Simulation summary

compound  space group  system  method  remark  result
elpasolite Cs₂NaErCl₆  -  V_{Cs}  r²SCAN+rVV10 with HSE06 band edges  further charges may be stable  zero phonon line (electron capture at charge 0) 5.27 eV; relaxation energy (electron capture at charge 0) 1.93 eV; mean phonon energy (electron capture at charge 0) 25 meV; lower bound on the Huang Rhys factor (electron capture at charge 0) 75.8; classical barrier to nonradiative capture (electron capture at charge 0) 1.45 eV; emission peak if radiative (electron capture at charge 0) 3.34 eV
B-diniobium pentoxide  C2/c, monoclinic  V_{O}, Wyck. 8f, x/a = 0.11, y/b = 0.45, z/c = 0.97  DD-RSH-CAM  further charges may be stable  zero phonon line (hole capture at charge +1) 3.91 eV; relaxation energy (hole capture at charge +1) 1.14 eV; mean phonon energy (hole capture at charge +1) 84 meV; lower bound on the Huang Rhys factor (hole capture at charge +1) 13.6; classical barrier to nonradiative capture (hole capture at charge +1) 1.69 eV; emission peak if radiative (hole capture at charge +1) 2.77 eV
ZrO2  P42/nmc  La on Zr's site  r²SCAN with HSE06 band edges  -  zero phonon line (electron capture at charge 0) 4.77 eV; relaxation energy (electron capture at charge 0) 1.43 eV; mean phonon energy (electron capture at charge 0) 56 meV; lower bound on the Huang Rhys factor (electron capture at charge 0) 25.4; classical barrier to nonradiative capture (electron capture at charge 0) 1.96 eV; emission peak if radiative (electron capture at charge 0) 3.35 eV
Mg2BrCl3  R-3m  Br vacancy  r²SCAN+rVV10 with HSE06 band edges  further charges may be stable  zero phonon line (hole capture at charge 0) 4.38 eV; relaxation energy (hole capture at charge 0) 1.62 eV; mean phonon energy (hole capture at charge 0) 32 meV; lower bound on the Huang Rhys factor (hole capture at charge 0) 50.9; classical barrier to nonradiative capture (hole capture at charge 0) 1.18 eV; emission peak if radiative (hole capture at charge 0) 2.76 eV
zircon-type cerium(IV) orthosilicate  -  Pr_{Ce}  r²SCAN with HSE06 band edges  further charges may be stable  zero phonon line (electron capture at charge 0) 2.73 eV; relaxation energy (electron capture at charge 0) 0.72 eV; mean phonon energy (electron capture at charge 0) 63 meV; lower bound on the Huang Rhys factor (electron capture at charge 0) 11.5; classical barrier to nonradiative capture (electron capture at charge 0) 1.40 eV; emission peak if radiative (electron capture at charge 0) 2.01 eV
ordered Hf₀.₅Ti₀.₅O₂  P1̄, triclinic  Al_{Ti}  DD-RSH-CAM  -  zero phonon line (electron capture at charge 0) 4.11 eV; relaxation energy (electron capture at charge 0) 1.56 eV; mean phonon energy (electron capture at charge 0) 52 meV; lower bound on the Huang Rhys factor (electron capture at charge 0) 30.0; classical barrier to nonradiative capture (electron capture at charge 0) 1.04 eV; emission peak if radiative (electron capture at charge 0) 2.55 eV
Al2SbAs  P-4m2  As on Al's site  HSE06  -  zero phonon line (hole capture at charge 0) 0.75 eV; relaxation energy (hole capture at charge 0) 0.16 eV; mean phonon energy (hole capture at charge 0) 30 meV; lower bound on the Huang Rhys factor (hole capture at charge 0) 5.2; classical barrier to nonradiative capture (hole capture at charge 0) 0.57 eV; emission peak if radiative (hole capture at charge 0) 0.60 eV
monoclinic O5 Pd1 Se2  C2/c  erbium incorporated on the palladium sublattice  r²SCAN+rVV10 with HSE06 band edges  further charges may be stable  zero phonon line (hole capture at charge 0) 1.89 eV; relaxation energy (hole capture at charge 0) 0.60 eV; mean phonon energy (hole capture at charge 0) 58 meV; lower bound on the Huang Rhys factor (hole capture at charge 0) 10.3; classical barrier to nonradiative capture (hole capture at charge 0) 0.71 eV; emission peak if radiative (hole capture at charge 0) 1.30 eV
calcium metagermanate wollastonite  P1̄, triclinic  Sb_{Ge}, Wyck. 2i, x/a = 0.23, y/b = 0.11, z/c = 0.32  r²SCAN with HSE06 band edges  -  zero phonon line (hole capture at charge 0) 3.05 eV; relaxation energy (hole capture at charge 0) 1.71 eV; mean phonon energy (hole capture at charge 0) 47 meV; lower bound on the Huang Rhys factor (hole capture at charge 0) 36.1; emission peak if radiative (hole capture at charge 0) 1.34 eV
YWN₃  C2/c, monoclinic  V_{W}  r²SCAN with HSE06 band edges  further charges may be stable  zero phonon line (electron capture at charge +2) 1.69 eV; classical barrier to nonradiative capture (electron capture at charge +2) 0.13 eV
AgMgGaF₆  P3̄1c, trigonal  Ag_{Mg}  r²SCAN with HSE06 band edges  further charges may be stable  zero phonon line (electron capture at charge 0) 2.90 eV; relaxation energy (electron capture at charge 0) 1.21 eV; mean phonon energy (electron capture at charge 0) 43 meV; classical barrier to nonradiative capture (electron capture at charge 0) 0.58 eV; emission peak if radiative (electron capture at charge 0) 1.68 eV; emission width at 300 K (electron capture at charge 0) 0.65 eV
B3 beryllium telluride  -  O_{Te}  r²SCAN with HSE06 band edges  -  zero phonon line (electron capture at charge -1) 1.51 eV; relaxation energy (electron capture at charge -1) 0.34 eV; mean phonon energy (electron capture at charge -1) 53 meV; lower bound on the Huang Rhys factor (electron capture at charge -1) 6.4; classical barrier to nonradiative capture (electron capture at charge -1) 1.03 eV; emission peak if radiative (electron capture at charge -1) 1.18 eV
beta-Sr2SiO4  P21/c  Al on Si's site  HSE06  -  zero phonon line (electron capture at charge 0) 5.07 eV; relaxation energy (electron capture at charge 0) 1.63 eV; mean phonon energy (electron capture at charge 0) 59 meV; lower bound on the Huang Rhys factor (electron capture at charge 0) 27.8; classical barrier to nonradiative capture (electron capture at charge 0) 1.82 eV; emission peak if radiative (electron capture at charge 0) 3.44 eV
bixbyite diindium trioxide  -  La_{In}, 24d site (0.28, 0, 0.25)  r²SCAN with HSE06 band edges  -  zero phonon line (electron capture at charge +1) 2.09 eV; relaxation energy (electron capture at charge +1) 0.74 eV; mean phonon energy (electron capture at charge +1) 48 meV; lower bound on the Huang Rhys factor (electron capture at charge +1) 15.4; classical barrier to nonradiative capture (electron capture at charge +1) 0.61 eV; emission peak if radiative (electron capture at charge +1) 1.35 eV
double perovskite Sr₂YSbO₆  -  Sr_{Y}  r²SCAN with HSE06 band edges  -  zero phonon line (electron capture at charge 0) 4.62 eV; relaxation energy (electron capture at charge 0) 1.41 eV; mean phonon energy (electron capture at charge 0) 55 meV; lower bound on the Huang Rhys factor (electron capture at charge 0) 25.7; classical barrier to nonradiative capture (electron capture at charge 0) 1.82 eV; emission peak if radiative (electron capture at charge 0) 3.21 eV
Ca₂PdO₄  Pbam, orthorhombic  N_{O}, on the 4g position, fractional coordinates 0.21, 0.05, 0  r²SCAN with HSE06 band edges  -  zero phonon line (hole capture at charge -1) 1.94 eV; relaxation energy (hole capture at charge -1) 0.47 eV; mean phonon energy (hole capture at charge -1) 51 meV; lower bound on the Huang Rhys factor (hole capture at charge -1) 9.2; classical barrier to nonradiative capture (hole capture at charge -1) 1.16 eV; emission peak if radiative (hole capture at charge -1) 1.47 eV